Calculated properties

GGA-PBEsol gives Zr₂NbAu [P4/mmm, no. 123] a volume of the conventional unit cell of 77.32 Å³ and a number of atoms in the cell of 4.

GGA-PBEsol gives BaRhBi₂ [Cmcm, no. 63] a unit-cell volume of 465.1 Å³ and a number of formula units Z of 4.

r²SCAN gives Mn₃Si₂ [I4/mmm, no. 139] a cell volume of 140.9 Å³ and a number of formula units Z of 2.

r²SCAN predicts that SrMg2Pd3 [P6/mmm] has a cell volume V (Z = 1) of 119.6 Å³.

LDA gives Sr₂IrAgC [P4/mmm, no. 123] a unit cell volume (5 atoms) of 107.7 Å³ and a volume per atom of 21.54 Å³.

GGA-PBEsol predicts that hcp indium has a conventional cell volume of 50.78 Å³ and a number of atoms in the cell of 2.

PET-OMat-S (machine-learned potential) gives Ba₃Ni₂O₅ [Cmmm, no. 65] a volume of the conventional unit cell (20 atoms) of 340.7 Å³.

PET-OMat-S (machine-learned potential) predicts that Y₄PAsBi₂ [P2/m, no. 10] has a unit cell volume of 219.8 Å³, a number of formula units Z of 1 and a volume per atom of 27.47 Å³.

r2SCAN+U predicts that Cs2V4O9 [I-42d] has a unit cell volume (60 atoms) of 1010 Å³.

r²SCAN gives yavapaiite-type SrGe(PO₄)₂ [C2/m, no. 12] a unit cell volume (24 atoms) of 292.8 Å³.

r2SCAN+rVV10 gives KNaS [Pnma, no. 62] a unit cell volume of 293.6 Å³, a number of formula units Z of 4 and a volume per atom of 24.47 Å³.

HSE06+D3 predicts that Sm₂Mg₂NiCuBi₄ [Pmm2, no. 25] has a volume of the unit cell (10 atoms) of 241.8 Å³ and a volume per atom of 24.18 Å³.